Simulation summary

Compound & Space group & Case & Functional & Remark & Result \\
\hline
NiCoRhO4 & P4_122 & - & r2SCAN+U & - & heat of formation -1.16 eV atom⁻¹ \\
KAlSe2 & C2/c & - & r2SCAN+rVV10 & - & shortest Al–Se bond length 2.39 Å; shortest K–Se bond length 3.32 Å \\
Sr2GaGe3 & Cm & - & r2SCAN meta-GGA & - & shear modulus 36.5 GPa; Young's modulus 88.3 GPa; Poisson's ratio σ 0.21; ρ_calc 5.07 g/cc; bulk modulus 49.6 GPa; AU 0.89 \\
Hf4TaC5 & R-3m & (10-110) surface, ending in Hf4TaC5 over Hf4TaC5 & r2SCAN meta-GGA & - & specific surface energy 1.77 J/m² \\
double perovskite Sr2GdSbO6 & - & - & HSE06 hybrid DFT & - & computed direct gap Eg^dir 5.77 eV; bandgap calculated with spin–orbit coupling (SOC) 5.58 eV \\
La6Sb3Se2S & C2/m & +3% uniaxial strain along [010] & r2SCAN meta-GGA & - & lowest zone-center optical phonon frequency (negative if imaginary) 53.04 cm-1 \\
Ti2VSn & Ama2 & - & r2SCAN meta-GGA & - & V/N 17.3 Å³ per atom \\
Rb3Pb2NpTe6 & C2/m & - & HSE06 hybrid DFT & - & computed VBM–CBM gap 0.00 eV \\
AgGa3 & Pm-3m & - & r2SCAN meta-GGA & - & V/N 17.7 Å³ per atom \\
CoNi6Pt & P-6m2 & - & r2SCAN meta-GGA & - & Co-projected spin moment magnitude from a calculation with spin-orbit coupling 2.13 μ_B; Ni-projected spin moment magnitude from a calculation with spin-orbit coupling 0.83 μ_B; Pt-projected spin moment magnitude from a calculation with spin-orbit coupling 0.39 μ_B; total ms (with SOC) 6.99 μB per formula unit \\
CuPd(110) on NiSi(011) (MnP structure) & - & - & r2SCAN+rVV10 & this method failed its lab check & separation work 3.62 J/m²; work of adhesion (limited to the metal's work of cohesion) 3.62 J/m²; equilibrium wetting angle θeq 31 ° \\
LiBaCuAs2 & I-4m2 & - & r2SCAN meta-GGA & - & ε″ (interband, 3 eV) 9.6; ε″ (interband, 5 eV) 8.7 \\
stannite Cu2HgSnSe4 & I-42m & Zr substituting for Cu, 25% Zr & r2SCAN meta-GGA & - & lattice parameter along the a axis 5.909 Å; cell length c 12.37 Å; average nearest-neighbor distance at the 4-coordinate dopant site 2.559 Å; ΔV_atom/V_atom 9.353 % \\
YbRh & Pm-3m & - & r2SCAN meta-GGA & - & n(Yb 5d) per atom summed over filled states 1.9; centroid of the occupied Yb 5d PDOS (EF = 0) -2.45 eV; n(Yb 4f) per atom summed over filled states 13.4; centroid of the occupied Yb 4f PDOS (EF = 0) -1.16 eV; n(Rh 4d) per atom summed over filled states 8.4; centroid of the occupied Rh 4d PDOS (EF = 0) -2.19 eV \\
Tb3In5S12 & P21/m & - & r2SCAN meta-GGA & - & electron DOS effective mass 1.3 m0; effective conduction band density of states (300 K) 3.6e+19 per cm³; CB1–CB2 separation 0.03 eV; effective mass (holes) 2.9 m0; hole density-of-states effective mass 4.9 m0; valence-band effective DOS at room temperature 2.7e+20 per cm³ \\
ZnSnP14 & Pnma & selenium incorporated on the phosphorus sublattice (Se_{P}), Wyckoff position 8d at (0.14, 0.05, 0.12) & r2SCAN with HSE06 band edges & - & emission FWHM at room temperature for hole capture in charge state 0 0.41 eV \\